DFT results

Formula	Method	Remark	Result
Ba0.5Ca0.5Hf0.25Sn0.75O3/KNbO3 on KNbO3(001)	a dielectric-dependent hybrid with spin–orbit coupling	-	E$_v$(first layer) - E$_v$(second layer) -0.584 eV; computed band gap E$_g$ of the first layer 5.24 eV; computed band gap E$_g$ of the second layer 2.89 eV
PbTiO$_3$/K$_{0.5}$Ag$_{0.5}$Ta$_{0.75}$Sb$_{0.25}$O$_3$ heterojunction, strained to PrScO$_3$ (001)	a dielectric-dependent hybrid with spin–orbit coupling	-	E$_v$(first layer) - E$_v$(second layer) 1.15 eV; computed band gap E$_g$ of the first layer 2.30 eV; computed band gap E$_g$ of the second layer 3.81 eV
La$_{0.5}$Y$_{0.5}$ScO$_3$/AgTaO$_3$ heterojunction, strained to AgTaO$_3$ (001)	a dielectric-dependent hybrid with spin–orbit coupling	-	E$_v$(first layer) - E$_v$(second layer) -0.619 eV; computed band gap E$_g$ of the first layer 6.361 eV; computed band gap E$_g$ of the second layer 3.324 eV
KNbO$_3$/KTa$_{0.25}$Nb$_{0.75}$O$_3$ heterojunction, strained to KNbO$_3$ (001)	a dielectric-dependent hybrid with spin–orbit coupling	-	E$_v$(first layer) - E$_v$(second layer) 0.044 eV; computed band gap E$_g$ of the first layer 2.889 eV; computed band gap E$_g$ of the second layer 3.015 eV
LaScO$_3$/CaZrO$_3$ heterojunction, strained to LaScO$_3$ (001)	a dielectric-dependent hybrid with spin–orbit coupling	-	E$_v$(first layer) - E$_v$(second layer) 0.505 eV; computed band gap E$_g$ of the first layer 6.168 eV; computed band gap E$_g$ of the second layer 6.090 eV
PbHf$_{0.25}$Sn$_{0.75}$O$_3$/PbSnO$_3$ heterojunction, strained to PbHf$_{0.25}$Sn$_{0.75}$O$_3$ (001)	a dielectric-dependent hybrid with spin–orbit coupling	-	E$_v$(first layer) - E$_v$(second layer) 0.024 eV; computed band gap E$_g$ of the first layer 3.796 eV; computed band gap E$_g$ of the second layer 3.014 eV
GaSb/AlAs$_{0.25}$Sb$_{0.75}$ heterojunction, strained to GaSb (001)	HSE06 with spin–orbit coupling	-	E$_v$(first layer) - E$_v$(second layer) 0.542 eV; computed band gap E$_g$ of the first layer 0.589 eV; computed band gap E$_g$ of the second layer 1.38 eV
β-Ga$_2$O$_3$/β-Al$_{0.75}$In$_{0.5}$Ga$_{0.75}$O$_3$ heterojunction, strained to β-Ga$_2$O$_3$ (010)	a dielectric-dependent hybrid with spin–orbit coupling	this method failed a lab check: barrier for holes	E$_v$(first layer) - E$_v$(second layer) -0.054 eV
β-Al$_{1.25}$Ga$_{0.75}$O$_3$/β-Al$_{0.75}$Ga$_{1.25}$O$_3$ heterojunction, strained to β-Al$_{1.25}$Ga$_{0.75}$O$_3$ (010)	a dielectric-dependent hybrid with spin–orbit coupling	this method failed a lab check: barrier for holes	E$_v$(first layer) - E$_v$(second layer) -0.071 eV
Ge/Si$_{0.75}$Ge$_{0.15625}$Sn$_{0.09375}$ heterojunction, strained to Ge (001)	HSE06 with spin–orbit coupling	-	E$_v$(first layer) - E$_v$(second layer) 0.348 eV; computed band gap E$_g$ of the first layer 0.716 eV
SrZrO$_3$/BiYO$_3$ heterojunction, strained to SrZrO$_3$ (001)	a dielectric-dependent hybrid with spin–orbit coupling	-	E$_v$(first layer) - E$_v$(second layer) -1.460 eV; computed band gap E$_g$ of the first layer 5.925 eV; computed band gap E$_g$ of the second layer 3.593 eV
AgTaO$_3$/Ba$_{0.5}$Sr$_{0.5}$Sn$_{0.75}$Ge$_{0.25}$O$_3$ heterojunction, strained to PrScO$_3$ (001)	a dielectric-dependent hybrid with spin–orbit coupling	-	E$_v$(first layer) - E$_v$(second layer) 0.805 eV; computed band gap E$_g$ of the first layer 3.173 eV; computed band gap E$_g$ of the second layer 3.183 eV
Ba$_{0.5}$Pb$_{0.5}$SnO$_3$/NaTaO$_3$ heterojunction, strained to KTa$_{0.75}$Nb$_{0.25}$O$_3$ (001)	a dielectric-dependent hybrid with spin–orbit coupling	-	E$_v$(first layer) - E$_v$(second layer) 0.297 eV; computed band gap E$_g$ of the first layer 3.16 eV; computed band gap E$_g$ of the second layer 4.06 eV
β-Ga$_2$O$_3$/β-AlGaO$_3$ heterojunction, strained to β-Ga$_2$O$_3$ (001)	a dielectric-dependent hybrid with spin–orbit coupling	this method failed a lab check: barrier for holes	E$_v$(first layer) - E$_v$(second layer) 0.140 eV
In0.125Al0.875N/Al0.1875Ga0.8125N on ZnO(0001)	HSE06 with spin–orbit coupling	this method failed a lab check: barrier for holes	E$_v$(first layer) - E$_v$(second layer) -0.305 eV
K0.5Na0.5NbO3/KTaO3 on SrTiO3(001)	a dielectric-dependent hybrid with spin–orbit coupling	-	E$_v$(first layer) - E$_v$(second layer) 0.174 eV; computed band gap E$_g$ of the first layer 3.110 eV; computed band gap E$_g$ of the second layer 3.854 eV
β-Al$_{1.5}$Ga$_{0.5}$O$_3$/β-Al$_{0.75}$Ga$_{1.25}$O$_3$ heterojunction, strained to β-Al$_{0.25}$Ga$_{1.75}$O$_3$ (010)	a dielectric-dependent hybrid with spin–orbit coupling	this method failed a lab check: barrier for holes	E$_v$(first layer) - E$_v$(second layer) -0.149 eV
In$_{0.1875}$Al$_{0.3125}$Ga$_{0.5}$N/AlN heterojunction, strained to Al$_{0.625}$Ga$_{0.375}$N (0001)	HSE06 with spin–orbit coupling	this method failed a lab check: barrier for holes	E$_v$(first layer) - E$_v$(second layer) 0.724 eV
LaAl0.25Lu0.75O3/Ba0.5Ca0.5Sn0.75Ti0.25O3 on KTaO3(001)	a dielectric-dependent hybrid with spin–orbit coupling	-	E$_v$(first layer) - E$_v$(second layer) 1.041 eV; computed band gap E$_g$ of the first layer 6.352 eV; computed band gap E$_g$ of the second layer 5.055 eV
LaAl0.75Lu0.25O3/Sr0.5Pb0.5Ti0.5Ge0.5O3 on SrTiO3(001)	a dielectric-dependent hybrid with spin–orbit coupling	-	E$_v$(first layer) - E$_v$(second layer) -0.575 eV; computed band gap E$_g$ of the first layer 6.045 eV; computed band gap E$_g$ of the second layer 3.562 eV
Ge$_{0.9375}$Sn$_{0.0625}$/ZnSe heterojunction, strained to Ge$_{0.9375}$Sn$_{0.0625}$ (110)	HSE06 with spin–orbit coupling	-	E$_v$(first layer) - E$_v$(second layer) 1.596 eV; computed band gap E$_g$ of the first layer 0.482 eV; computed band gap E$_g$ of the second layer 2.219 eV
Si0.09375Ge0.90625/ZnS0.4375Te0.5625 on GaAs(110)	HSE06 with spin–orbit coupling	-	E$_v$(first layer) - E$_v$(second layer) 0.928 eV; computed band gap E$_g$ of the first layer 0.745 eV; computed band gap E$_g$ of the second layer 2.04 eV
β-Al$_{0.75}$Ga$_{1.25}$O$_3$/β-Al$_{0.5}$Ga$_{1.5}$O$_3$ heterojunction, strained to β-Al$_{0.75}$Ga$_{1.25}$O$_3$ (001)	a dielectric-dependent hybrid with spin–orbit coupling	this method failed a lab check: barrier for holes	E$_v$(first layer) - E$_v$(second layer) -0.089 eV
β-Al$_{0.75}$Ga$_{1.25}$O$_3$/β-Al$_{0.75}$In$_{0.25}$GaO$_3$ heterojunction, strained to β-Ga$_2$O$_3$ (010)	a dielectric-dependent hybrid with spin–orbit coupling	this method failed a lab check: barrier for holes	E$_v$(first layer) - E$_v$(second layer) 0.001 eV
PbTi$_{0.25}$Ge$_{0.75}$O$_3$/LaAl$_{0.25}$Sc$_{0.75}$O$_3$ heterojunction, strained to CaZr$_{0.75}$Ti$_{0.25}$O$_3$ (001)	a dielectric-dependent hybrid with spin–orbit coupling	-	E$_v$(first layer) - E$_v$(second layer) 0.915 eV; computed band gap E$_g$ of the first layer 2.429 eV; computed band gap E$_g$ of the second layer 6.298 eV
Al$_{0.375}$Ga$_{0.625}$N/GaN heterojunction, strained to ZnO (0001)	HSE06 with spin–orbit coupling	this method failed a lab check: barrier for holes	E$_v$(first layer) - E$_v$(second layer) -0.179 eV
AlSb/Zn0.5Cd0.1875Mg0.3125Te on AlSb(110)	HSE06 with spin–orbit coupling	-	E$_v$(first layer) - E$_v$(second layer) 0.576 eV; computed band gap E$_g$ of the first layer 1.54 eV; computed band gap E$_g$ of the second layer 2.06 eV
LaAl$_{0.5}$Y$_{0.5}$O$_3$/La$_{0.5}$Bi$_{0.5}$Ga$_{0.75}$In$_{0.25}$O$_3$ heterojunction, strained to KTaO$_3$ (001)	a dielectric-dependent hybrid with spin–orbit coupling	-	E$_v$(first layer) - E$_v$(second layer) -0.575 eV; computed band gap E$_g$ of the first layer 6.749 eV; computed band gap E$_g$ of the second layer 3.977 eV
Sr$_{0.5}$Pb$_{0.5}$Zr$_{0.75}$Ti$_{0.25}$O$_3$/Ba$_{0.5}$Pb$_{0.5}$SnO$_3$ heterojunction, strained to Sr$_{0.5}$Pb$_{0.5}$Zr$_{0.75}$Ti$_{0.25}$O$_3$ (001)	a dielectric-dependent hybrid with spin–orbit coupling	-	E$_v$(first layer) - E$_v$(second layer) 0.945 eV; computed band gap E$_g$ of the first layer 3.391 eV; computed band gap E$_g$ of the second layer 3.054 eV
β-Ga$_2$O$_3$/β-Al$_{0.75}$In$_{0.25}$GaO$_3$ heterojunction, strained to β-AlGaO$_3$ (001)	a dielectric-dependent hybrid with spin–orbit coupling	this method failed a lab check: barrier for holes	E$_v$(first layer) - E$_v$(second layer) -0.028 eV
GaN/Al$_{0.125}$Ga$_{0.875}$N heterojunction, strained to Al$_{0.3125}$Ga$_{0.6875}$N (0001)	HSE06 with spin–orbit coupling	this method failed a lab check: barrier for holes	E$_v$(first layer) - E$_v$(second layer) 0.108 eV